Computed values

Lu$_2$S$_3$ (lutetium sesquisulfide) (#62)
functional: r2SCAN
conventional cell volume (20 atoms): 406.2 Å³

In$_2$ScLa (#225)
functional: r2SCAN
unit cell volume: 428.5 Å³
number of atoms in the cell: 16

Mn7O8 (Fm-3m)
functional: HSE06
unit cell volume: 673.8 Å³
number of formula units Z: 4
volume per atom: 11.23 Å³

epsilon-zinc dihydroxide
functional: r²SCAN+rVV10
unit-cell volume (Z = 4): 205.8 Å³

Ag4TiS4 (I-42m)
functional: PET-MAD-S 1.6 (machine-learned potential)
cell volume: 397.3 Å³
number of atoms in the cell: 18
volume per atom: 22.07 Å³

PtTi4Al5 (P4/m)
functional: r2SCAN
unit cell volume (10 atoms): 157.5 Å³

ordered Sc$_{0.4}$In$_{0.4}$Ga$_{0.2}$N (#166)
functional: r²SCAN+rVV10
unit cell volume (hexagonal axes, 30 atoms): 341.5 Å³

Bi4Te3S3 (R3m)
functional: HSE06+D3
unit cell volume (hexagonal axes): 848.1 Å³
number of formula units Z: 3

NbN (P63mc)
functional: PET-OMat-S (machine-learned potential)
unit cell volume (4 atoms): 53.75 Å³

rock-salt MgS (Fm-3m)
functional: PET-OMAD-S+D3(BJ) (machine-learned potential)
unit-cell volume (8 atoms): 133.6 Å³
volume per atom: 16.70 Å³

ordered PdSe$_{1.5}$S$_{0.5}$ (#2)
functional: r²SCAN+rVV10
volume of the unit cell (12 atoms): 254.5 Å³

Hf2Ir3Zn2 (C2/m)
functional: r2SCAN
unit cell volume: 228.3 Å³
number of atoms in the cell: 14
volume per atom: 16.31 Å³